[r²SCAN+rVV10] cesium terbium thulium selenide (Cs3TbTm2Se6) in C2/m, no. 12 (remark: 4f levels left out): distance to the convex hull = 2 meV per atom, mass density = 6.05 g cm⁻³
[r²SCAN+rVV10] SrInBi in P3m1: distance to the convex hull = 89 meV per atom, E_coh = 3.02 eV atom⁻¹, mass density = 6.62 g cm⁻³, formation enthalpy with spin-orbit coupling = -0.632 eV atom⁻¹
[DFT (r2SCAN)] Cl1 F1 N2 Sr4 in R-3m, no. 166: distance to the convex hull = 4 meV per atom, E_coh = 4.24 eV atom⁻¹, mass density = 4.31 g cm⁻³
[r²SCAN+rVV10] YO(NO3) in Pcca: distance to the convex hull = 0.0 meV per atom, E_coh = 5.32 eV atom⁻¹, mass density = 4.06 g cm⁻³
[DFT (r2SCAN)] RaNb2Xe5F22 in Fmmm: distance to the convex hull = 0.0 meV per atom, E_coh = 3.22 eV atom⁻¹, mass density = 4.13 g cm⁻³, formation enthalpy with spin-orbit coupling = -2.105 eV atom⁻¹
[DFT (r2SCAN)] O10 P3 Rb5 in C2/c, no. 15: distance to the convex hull = 0.0 meV per atom, E_coh = 4.78 eV atom⁻¹, mass density = 3.36 g cm⁻³
[r²SCAN+U+rVV10] NaTlCoCl4 in P21/m: distance to the convex hull = 47 meV per atom, mass density = 3.92 g cm⁻³, formation enthalpy with spin-orbit coupling = -1.321 eV atom⁻¹
[DFT (r2SCAN)] BeZnGe2As4 in I-42m: distance to the convex hull = 15 meV per atom, E_coh = 3.29 eV atom⁻¹, mass density = 5.12 g cm⁻³
[r²SCAN+rVV10] S4 Te2 W3 in P3m1, no. 156: distance to the convex hull = 99 meV per atom, E_coh = 5.27 eV atom⁻¹, mass density = 8.23 g cm⁻³, formation enthalpy with spin-orbit coupling = -0.524 eV atom⁻¹
[DFT (r2SCAN)] B2 Mg3 O8 Ti1 in Pmc2_1, no. 26: distance to the convex hull = 10 meV per atom, E_coh = 6.19 eV atom⁻¹, mass density = 3.33 g cm⁻³; vs experiment: B2 Mg3 O8 Ti1 (warwickite, Pnma): density 3.35 g/cm³
[r²SCAN+U] lithium iron oxide (Li4FeO4) in P-1, no. 2: distance to the convex hull = 64 meV per atom, mass density = 2.79 g cm⁻³
[r²SCAN+U] MgVO3 in P-1: distance to the convex hull = 22 meV per atom, mass density = 4.09 g cm⁻³
[r²SCAN+rVV10] lithium gallium iodide (LiGa4I5) in I4, no. 79: distance to the convex hull = 109 meV per atom, E_coh = 2.58 eV atom⁻¹, mass density = 4.62 g cm⁻³, formation enthalpy with spin-orbit coupling = -0.468 eV atom⁻¹
[r²SCAN+U] plutonium titanium fluoride (PuTiF6) in P-1, no. 2: distance to the convex hull = 94 meV per atom, mass density = 5.23 g cm⁻³
[r²SCAN+rVV10] AlCl3 in C2/m: distance to the convex hull = 0.0 meV per atom, E_coh = 3.78 eV atom⁻¹, mass density = 2.51 g cm⁻³; vs experiment: cohesive energy 3.6161 eV per atom (298 K, standard enthalpy of atomisation), density 2.44 g/cm³ (D015)
[r²SCAN+U] Ca2FeVO6 in P21/c: distance to the convex hull = 55 meV per atom, mass density = 4.32 g cm⁻³
[r²SCAN+U] K4PaNp3O12 in R-3: distance to the convex hull = 19 meV per atom, mass density = 6.65 g cm⁻³
[r²SCAN+rVV10] lithium calcium cerium telluride (LiCa2CeTe4) in P2/m, no. 10: distance to the convex hull = 28 meV per atom, E_coh = 4.25 eV atom⁻¹, mass density = 4.84 g cm⁻³, formation enthalpy with spin-orbit coupling = -1.673 eV atom⁻¹
[DFT (r2SCAN)] Cu1 Ge1 Mg1 O4 in Imma, no. 74: distance to the convex hull = 66 meV per atom, E_coh = 4.81 eV atom⁻¹, mass density = 5.12 g cm⁻³
[DFT (r2SCAN)] zirconium pyrophosphate (ZrP2O7) in P2_1/c, no. 14: distance to the convex hull = 0.0 meV per atom, E_coh = 6.09 eV atom⁻¹, mass density = 2.93 g cm⁻³; vs experiment: ZrP2O7 (cubic, Pa-3): density 3.135 g/cm³
[r²SCAN+rVV10] potassium thallium cadmium chloride (K2Tl2CdCl6) in C2/m, no. 12: distance to the convex hull = 49 meV per atom, E_coh = 3.07 eV atom⁻¹, mass density = 3.96 g cm⁻³, formation enthalpy with spin-orbit coupling = -1.605 eV atom⁻¹
[DFT (r2SCAN)] Cm5Ru2O12 in C2/m, no. 12: distance to the convex hull = 0.0 meV per atom, E_coh = 6.25 eV atom⁻¹, mass density = 10.09 g cm⁻³, net magnetic moment = 0.00 μB per formula unit, formation enthalpy with spin-orbit coupling = -2.784 eV atom⁻¹
[r²SCAN+rVV10] NO2F in P21/c: distance to the convex hull = 9 meV per atom, E_coh = 3.37 eV atom⁻¹, mass density = 2.06 g cm⁻³; vs experiment: NO2F (solid): density 1.92 g/cm³
[r²SCAN+rVV10] rubidium protactinium vanadium telluride (Rb3PaV2Te6) in C2/m, no. 12: distance to the convex hull = 0.0 meV per atom, E_coh = 3.87 eV atom⁻¹, mass density = 5.67 g cm⁻³, formation enthalpy with spin-orbit coupling = -1.023 eV atom⁻¹
[DFT (r2SCAN)] MgCdS2 in Pna21: distance to the convex hull = 11 meV per atom, E_coh = 3.40 eV atom⁻¹, mass density = 3.48 g cm⁻³
[DFT (r2SCAN)] ruthenium oxide (Ru2O5) in C2/m, no. 12: distance to the convex hull = 91 meV per atom, E_coh = 4.77 eV atom⁻¹, mass density = 5.38 g cm⁻³
[DFT (r2SCAN)] intermetallic NbFeIrZn in F-43m, no. 216: distance to the convex hull = 77 meV per atom, E_coh = 5.20 eV atom⁻¹, mass density = 11.73 g cm⁻³, formation enthalpy with spin-orbit coupling = -0.276 eV atom⁻¹
[DFT (r2SCAN)] lithium scandium neptunium sulfide (LiScNpS4) in Imma, no. 74: distance to the convex hull = 29 meV per atom, E_coh = 5.05 eV atom⁻¹, mass density = 4.25 g cm⁻³, formation enthalpy with spin-orbit coupling = -1.933 eV atom⁻¹
[DFT (r2SCAN)] potassium protactinium niobium oxide (K4Pa3NbO12) in Im-3m, no. 229: distance to the convex hull = 26 meV per atom, E_coh = 6.35 eV atom⁻¹, mass density = 6.05 g cm⁻³, formation enthalpy with spin-orbit coupling = -3.211 eV atom⁻¹
[DFT (r2SCAN)] Ba3Ga2HfO8 in P-3m1: distance to the convex hull = 47 meV per atom, E_coh = 5.83 eV atom⁻¹, mass density = 6.52 g cm⁻³, formation enthalpy with spin-orbit coupling = -2.906 eV atom⁻¹
[DFT (r2SCAN)] K2Np3O8(SeO3)2 in P-1: distance to the convex hull = 0.0 meV per atom, E_coh = 5.19 eV atom⁻¹, mass density = 5.45 g cm⁻³, formation enthalpy with spin-orbit coupling = -2.365 eV atom⁻¹
[r²SCAN+rVV10] C24H20Cl2N4 in P-1: distance to the convex hull = 251 meV per atom, E_coh = 5.09 eV atom⁻¹, mass density = 1.50 g cm⁻³